With r2SCAN meta-GGA, we obtain for tetragonal HfPd$_{9}$Al$_{2}$ (space group P4/mmm) a states at the Fermi level per eV per atom of its element (Hf 5d) of 0.32, a states at the Fermi level per eV per atom of its element (Pd 4d) of 0.53 and a states at the Fermi level per eV per atom of its element (Al 3p) of 0.14. Calculations on orthorhombic Sc$_{5}$MgRh$_{6}$ (space group Immm) with r2SCAN meta-GGA yield a states at the Fermi level per eV per atom of its element (Sc 3d) of 0.27 and a states at the Fermi level per eV per atom of its element (Rh 4d) of 0.11. With r2SCAN meta-GGA, we obtain for Ag2SbTeS4 (space group C2/c) a states at the Fermi level per eV per atom of its element (Ag 4d) of 0.11, a states at the Fermi level per eV per atom of its element (Sb 5s) of 0.11, a states at the Fermi level per eV per atom of its element (Sb 5p) of 0.057, a states at the Fermi level per eV per atom of its element (Te 5s) of 0.024, a states at the Fermi level per eV per atom of its element (Te 5p) of 0.98 and a states at the Fermi level per eV per atom of its element (S 3p) of 0.34. Calculations on tetragonal Y$_{5}$As$_{4}$S (space group I4/m) with r2SCAN meta-GGA yield a states at the Fermi level per eV per atom of its element (Y 4d) of 0.30, a states at the Fermi level per eV per atom of its element (As 4s) of 0.001, a states at the Fermi level per eV per atom of its element (As 4p) of 0.063 and a states at the Fermi level per eV per atom of its element (S 3p) of 0.035. Calculations on cubic Zr$_{3}$Au$_{2}$Al (space group Fd-3m) with r2SCAN meta-GGA yield a states at the Fermi level per eV per atom of its element (Zr 4d) of 1.13, a states at the Fermi level per eV per atom of its element (Au 5d) of 0.15 and a states at the Fermi level per eV per atom of its element (Al 3p) of 0.20. Calculations on tetragonal UNi$_{2}$B$_{2}$C (space group I4/mmm) with r2SCAN meta-GGA yield a states at the Fermi level per eV per atom of its element (U 6d) of 0.50, a states at the Fermi level per eV per atom of its element (U 5f) of 1.62, a states at the Fermi level per eV per atom of its element (Ni 3d) of 0.98, a states at the Fermi level per eV per atom of its element (B 2p) of 0.22 and a states at the Fermi level per eV per atom of its element (C 2p) of 0.066. Calculations on Nb5Se4 (space group I4/m) with r2SCAN meta-GGA yield a states at the Fermi level per eV per atom of its element (Nb 4d) of 0.81 and a states at the Fermi level per eV per atom of its element (Se 4p) of 0.12. Calculations on tetragonal Sc$_{5}$AgGa$_{2}$ (space group I4/mcm) with r2SCAN meta-GGA yield a states at the Fermi level per eV per atom of its element (Sc 3d) of 1.11, a states at the Fermi level per eV per atom of its element (Ag 4d) of 0.036, a states at the Fermi level per eV per atom of its element (Ga 4s) of 0.017 and a states at the Fermi level per eV per atom of its element (Ga 4p) of 0.21. Calculations on Ti5Pd6Zn (space group Immm) with r2SCAN meta-GGA yield a states at the Fermi level per eV per atom of its element (Ti 3d) of 1.27, a states at the Fermi level per eV per atom of its element (Pd 4d) of 0.30 and a states at the Fermi level per eV per atom of its element (Zn 3d) of 0.010. With r2SCAN meta-GGA, we obtain for Sr2Ca3Pt2 (space group C2/m) a states at the Fermi level per eV per atom of its element (Sr 4d) of 0.36, a states at the Fermi level per eV per atom of its element (Ca 3d) of 0.27 and a states at the Fermi level per eV per atom of its element (Pt 5d) of 0.067. Calculations on monoclinic In$_{4}$Sn (space group C2/m) with r2SCAN meta-GGA yield a states at the Fermi level per eV per atom of its element (In 5s) of 0.12, a states at the Fermi level per eV per atom of its element (In 5p) of 0.28, a states at the Fermi level per eV per atom of its element (Sn 5s) of 0.093 and a states at the Fermi level per eV per atom of its element (Sn 5p) of 0.40. Calculations on monoclinic CrNbSe$_{4}$ (space group P2/m) with r²SCAN+rVV10 yield a states at the Fermi level per eV per atom of its element (Cr 3d) of 0.073, a states at the Fermi level per eV per atom of its element (Nb 4d) of 0.26 and a states at the Fermi level per eV per atom of its element (Se 4p) of 0.11. Calculations on monoclinic Y$_{4}$CoRu (space group C2/c) with r2SCAN meta-GGA yield a states at the Fermi level per eV per atom of its element (Y 4d) of 0.69, a states at the Fermi level per eV per atom of its element (Co 3d) of 0.36 and a states at the Fermi level per eV per atom of its element (Ru 4d) of 0.33. Calculations on tetragonal Sc$_{4}$TiAl$_{5}$ (space group P4/mmm) with r2SCAN meta-GGA yield a states at the Fermi level per eV per atom of its element (Sc 3d) of 0.50, a states at the Fermi level per eV per atom of its element (Ti 3d) of 0.72 and a states at the Fermi level per eV per atom of its element (Al 3p) of 0.088. Calculations on orthorhombic Hf$_{3}$CSb (space group Cmcm) with r2SCAN meta-GGA yield a states at the Fermi level per eV per atom of its element (Hf 5d) of 0.55, a states at the Fermi level per eV per atom of its element (C 2p) of 0.080, a states at the Fermi level per eV per atom of its element (Sb 5s) of 0.011 and a states at the Fermi level per eV per atom of its element (Sb 5p) of 0.11. With r2SCAN meta-GGA, we obtain for tetragonal LaIn$_{2}$Sn (space group P4/mmm) a states at the Fermi level per eV per atom of its element (La 5d) of 0.50, a states at the Fermi level per eV per atom of its element (La 4f) of 0.15, a states at the Fermi level per eV per atom of its element (In 5s) of 0.093, a states at the Fermi level per eV per atom of its element (In 5p) of 0.34, a states at the Fermi level per eV per atom of its element (Sn 5s) of 0.073 and a states at the Fermi level per eV per atom of its element (Sn 5p) of 0.32.